Simulation summary

DFT (r2SCAN) run on W3B2 (P4/mbm) finished: energy above the hull (EAH) = 34 meV/atom, cohesion energy = 7.53 eV/atom, N(EF) = 0.40 per eV per atom, band-structure Sommerfeld coefficient γ_band = 4.70 mJ/(mol K²), density = 16.58 g/cc, formation energy per atom including spin-orbit coupling = -0.258 eV/atom
DFT (r2SCAN) run on hexagonal V2GeN (P6_3/mmc, hexagonal) finished: energy above the hull (EAH) = 48 meV/atom, cohesion energy = 5.31 eV/atom, N(EF) = 0.42 per eV per atom, band-structure Sommerfeld coefficient γ_band = 3.96 mJ/(mol K²), density = 6.58 g/cc
DFT (r2SCAN) run on tetragonal Rh5Fe2W (I4/mmm, tetragonal) finished: energy above the hull (EAH) = 70 meV/atom, cohesion energy = 5.75 eV/atom, N(EF) = 0.56 per eV per atom, band-structure Sommerfeld coefficient γ_band = 10.56 mJ/(mol K²), density = 12.35 g/cc, formation energy per atom including spin-orbit coupling = -0.183 eV/atom
DFT (r2SCAN) run on tetragonal GaCo2Mg (P4/mmm, tetragonal) finished: energy above the hull (EAH) = 161 meV/atom, cohesion energy = 3.49 eV/atom, N(EF) = 0.45 per eV per atom, band-structure Sommerfeld coefficient γ_band = 4.20 mJ/(mol K²), density = 6.72 g/cc
DFT (r2SCAN) run on tetragonal Co4NbTi5 (P4/mmm, tetragonal) finished: energy above the hull (EAH) = 18 meV/atom, cohesion energy = 5.18 eV/atom, N(EF) = 0.66 per eV per atom, band-structure Sommerfeld coefficient γ_band = 15.6 mJ/(mol K²), density = 6.64 g/cc
DFT (r2SCAN) run on Pd2AuAs (Cmcm) finished: energy above the hull (EAH) = 59 meV/atom, cohesion energy = 3.84 eV/atom, N(EF) = 0.27 per eV per atom, band-structure Sommerfeld coefficient γ_band = 2.60 mJ/(mol K²), density = 12.4 g/cc, formation energy per atom including spin-orbit coupling = -0.215 eV/atom
DFT (r2SCAN) run on monoclinic ZrHfO (P2_1/c, monoclinic) finished: energy above the hull (EAH) = 37 meV/atom, cohesion energy = 6.89 eV/atom, N(EF) = 0.30 per eV per atom, band-structure Sommerfeld coefficient γ_band = 2.13 mJ/(mol K²), density = 10.16 g/cc, formation energy per atom including spin-orbit coupling = -1.921 eV/atom
DFT (r2SCAN) run on hexagonal Al9Mn3Ge (P6_3/mmc, hexagonal) finished: energy above the hull (EAH) = 33 meV/atom, cohesion energy = 3.70 eV/atom, N(EF) = 0.50 per eV per atom, band-structure Sommerfeld coefficient γ_band = 15.2 mJ/(mol K²), density = 4.18 g/cc
r2SCAN+rVV10 run on BaAuP (Cmcm) finished: energy above the hull (EAH) = 49 meV/atom, cohesion energy = 4.19 eV/atom, N(EF) = 0.009 per eV per atom, band-structure Sommerfeld coefficient γ_band = 0.06 mJ/(mol K²), density = 7.43 g/cc, formation energy per atom including spin-orbit coupling = -0.987 eV/atom
DFT (r2SCAN) run on monoclinic InAu2PdBa8 (P2/m, monoclinic) finished: energy above the hull (EAH) = 65 meV/atom, cohesion energy = 2.91 eV/atom, N(EF) = 0.97 per eV per atom, band-structure Sommerfeld coefficient γ_band = 27.4 mJ/(mol K²), density = 4.69 g/cc, formation energy per atom including spin-orbit coupling = -0.442 eV/atom
DFT (r2SCAN) run on orthorhombic PtNbZr2 (Ama2, orthorhombic) finished: energy above the hull (EAH) = 60 meV/atom, cohesion energy = 6.43 eV/atom, N(EF) = 0.74 per eV per atom, band-structure Sommerfeld coefficient γ_band = 7.04 mJ/(mol K²), density = 10.23 g/cc, formation energy per atom including spin-orbit coupling = -0.565 eV/atom
DFT (r2SCAN) run on rhombohedral Ti4NpS8 (R-3m, rhombohedral) finished: energy above the hull (EAH) = 7 meV/atom, cohesion energy = 5.30 eV/atom, N(EF) = 0.41 per eV per atom, band-structure Sommerfeld coefficient γ_band = 12.5 mJ/(mol K²), density = 4.21 g/cc, formation energy per atom including spin-orbit coupling = -1.705 eV/atom
DFT (r2SCAN) run on rhombohedral Au12PtMg6 (R-3, rhombohedral) finished: energy above the hull (EAH) = 60 meV/atom, cohesion energy = 3.43 eV/atom, N(EF) = 0.27 per eV per atom, band-structure Sommerfeld coefficient γ_band = 12.2 mJ/(mol K²), density = 13.28 g/cc, formation energy per atom including spin-orbit coupling = -0.433 eV/atom
DFT (r2SCAN) run on rhombohedral Rh2CoSc4 (R-3m, rhombohedral) finished: energy above the hull (EAH) = 74 meV/atom, cohesion energy = 5.17 eV/atom, N(EF) = 0.59 per eV per atom, band-structure Sommerfeld coefficient γ_band = 9.66 mJ/(mol K²), density = 5.77 g/cc
DFT (r2SCAN) run on cubic Laves phase Ir2Ho (remark: 4f levels left out) finished: energy above the hull (EAH) = 0.0 meV/atom, N(EF) = 0.52 per eV per atom, band-structure Sommerfeld coefficient γ_band = 3.63 mJ/(mol K²), density = 17.25 g/cc, formation energy per atom including spin-orbit coupling = -0.940 eV/atom
DFT (r2SCAN) run on Ti2FeRh5B2 (P4/mbm) finished: energy above the hull (EAH) = 63 meV/atom, cohesion energy = 6.01 eV/atom, N(EF) = 0.52 per eV per atom, band-structure Sommerfeld coefficient γ_band = 12.3 mJ/(mol K²), density = 9.11 g/cc
DFT (r2SCAN) run on tetragonal In5PdBa (P4/mmm, tetragonal) finished: energy above the hull (EAH) = 116 meV/atom, cohesion energy = 3.02 eV/atom, N(EF) = 0.39 per eV per atom, band-structure Sommerfeld coefficient γ_band = 6.37 mJ/(mol K²), density = 7.30 g/cc
r2SCAN+rVV10 run on tetragonal Sn4SbSe3 (I4/mmm, tetragonal) finished: energy above the hull (EAH) = 60 meV/atom, cohesion energy = 3.40 eV/atom, N(EF) = 0.31 per eV per atom, band-structure Sommerfeld coefficient γ_band = 5.84 mJ/(mol K²), density = 6.36 g/cc, formation energy per atom including spin-orbit coupling = -0.295 eV/atom
DFT (r2SCAN) run on trigonal SnNi2S3 (P-3m1, trigonal) finished: energy above the hull (EAH) = 59 meV/atom, cohesion energy = 4.00 eV/atom, N(EF) = 0.29 per eV per atom, band-structure Sommerfeld coefficient γ_band = 4.14 mJ/(mol K²), density = 5.28 g/cc, formation energy per atom including spin-orbit coupling = -0.425 eV/atom
r2SCAN+rVV10 run on monoclinic BiGaSr2As (P2_1/m, monoclinic) finished: energy above the hull (EAH) = 97 meV/atom, cohesion energy = 3.41 eV/atom, N(EF) = 0.40 per eV per atom, band-structure Sommerfeld coefficient γ_band = 4.70 mJ/(mol K²), density = 5.51 g/cc, formation energy per atom including spin-orbit coupling = -0.898 eV/atom
DFT (r2SCAN) run on tetragonal AlCuNb (I4mm, tetragonal) finished: energy above the hull (EAH) = 106 meV/atom, cohesion energy = 4.90 eV/atom, N(EF) = 0.42 per eV per atom, band-structure Sommerfeld coefficient γ_band = 2.94 mJ/(mol K²), density = 6.91 g/cc
DFT (r2SCAN) run on Zr2Rh3Cu4 (C2/m) finished: energy above the hull (EAH) = 94 meV/atom, cohesion energy = 5.21 eV/atom, N(EF) = 0.56 per eV per atom, band-structure Sommerfeld coefficient γ_band = 11.88 mJ/(mol K²), density = 9.54 g/cc
DFT (r2SCAN) run on cubic AlRuNiMn (F-43m, cubic) finished: energy above the hull (EAH) = 41 meV/atom, cohesion energy = 4.93 eV/atom, N(EF) = 0.25 per eV per atom, band-structure Sommerfeld coefficient γ_band = 2.36 mJ/(mol K²), density = 7.91 g/cc
DFT (r2SCAN) run on VMo (Imma) finished: energy above the hull (EAH) = 0.0 meV/atom, cohesion energy = 5.28 eV/atom, N(EF) = 0.67 per eV per atom, band-structure Sommerfeld coefficient γ_band = 3.18 mJ/(mol K²), density = 8.50 g/cc